DFT results

1. Li2CaTa2O7 (Cmcm): r2SCAN (remark: has imaginary modes; without LO-TO splitting) top zone-centre optical mode 929 cm-1
2. Ba3BiO6 (No. 14): r2SCAN (remark: has imaginary modes; without LO-TO splitting) top zone-centre optical mode 571 cm-1